Simulation summary

r²SCAN predicts that Ca4PBiBr2 in P2/m has a cell volume of 240.8 Å³ and a number of formula units Z of 1.
PET-MAD-S 1.6 (machine-learned potential) gives Ga2AlPAs2 in I-4m2 a unit cell volume of 263.6 Å³ and a number of atoms in the cell of 12.
r2SCAN+rVV10 predicts that orthorhombic HgRb₂Te₂ in No. 72 has a volume of the conventional unit cell (20 atoms) of 819.0 Å³ and a volume per atom of 40.95 Å³.
GGA-PBE predicts that Ta6BSi2 in P-62m has a unit cell volume of 140.2 Å³ and a number of atoms in the cell of 9.
MACE-MPA-0 (machine-learned potential) predicts that orthorhombic Pt₂W in No. 71 has a volume of the conventional unit cell (6 atoms) of 92.70 Å³.
MACE-MPA-0 (machine-learned potential) gives tetragonal AuPtTi in No. 129 a cell volume V of 99.48 Å³ and a number of atoms in the cell of 6.
r²SCAN gives cubic Mg₄LaCa in No. 216 a conventional cell volume of 679.0 Å³ and a number of formula units Z of 4.
PET-MAD-S 1.6+D3(BJ) (machine-learned potential) gives triclinic PSe₂S₃F in No. 1 a volume of the conventional unit cell of 174.8 Å³, a number of formula units Z of 1 and a volume per atom of 24.97 Å³.
MS-B86bl predicts that monoclinic Sr₂GeO₄ in No. 11 has a cell volume (14 atoms) of 230.7 Å³ and a volume per atom of 16.48 Å³.
GGA-PBEsol predicts that rhombohedral Ni₂PtPd in No. 166 has a unit-cell volume (hexagonal axes, Z = 3) of 154.4 Å³ and a volume per atom of 12.87 Å³.
r2SCANh gives trigonal Zn₄Hg₃CdTe₈ in No. 156 a unit cell volume of 508.0 Å³ and a number of formula units Z of 1.
PET-OMAD-S (machine-learned potential) predicts that Cu2Te in C2/c has a unit cell volume (12 atoms) of 281.9 Å³.
GGA-PBEsol gives CaH12O6Cl2 in P321 a volume of the unit cell of 202.7 Å³, a number of atoms in the cell of 21 and a volume per atom of 9.651 Å³.
HSE gives Ba2CuSeO6 in I4/mmm a conventional cell volume of 254.4 Å³ and a number of formula units Z of 2.
GGA-PBE gives rhombohedral Au₅Sb in No. 155 a volume of the unit cell (hexagonal axes) of 344.8 Å³, a number of atoms in the cell of 18 and a volume per atom of 19.16 Å³.
r2SCAN+rVV10 predicts that RhSi in P21/c has a unit-cell volume (Z = 4) of 104.6 Å³ and a volume per atom of 13.07 Å³.
r²SCAN gives tetragonal Au₆MgGe in No. 123 a unit-cell volume (8 atoms) of 140.6 Å³.
PET-MAD-S 1.6 (machine-learned potential) predicts that trigonal Hg₆S₅Se in No. 156 has a cell volume of 320.7 Å³, a number of atoms in the cell of 12 and a volume per atom of 26.73 Å³.
SevenNet-0 (machine-learned potential) predicts that cubic PtNi in No. 221 has a volume of the unit cell of 26.58 Å³ and a number of formula units Z of 1.
HSEsol predicts that K2Hg3Sn2S8 in Aea2 has a cell volume of 1642 Å³ and a number of formula units Z of 4.
r2SCAN+rVV10 gives monoclinic Bi₂GaMg₃ in No. 12 a unit cell volume (12 atoms) of 290.3 Å³.
SevenNet-0 (machine-learned potential) gives monoclinic AlGaBAs₃ in No. 8 a unit cell volume (12 atoms) of 239.3 Å³.
PET-MAD-S 1.6 (machine-learned potential) predicts that TaMo3N4 in P2/m has a cell volume V of 81.66 Å³ and a number of formula units Z of 1.
r2SCAN+rVV10 gives monoclinic Al₃AsSe₂S in No. 8 a unit-cell volume (Z = 2) of 331.0 Å³.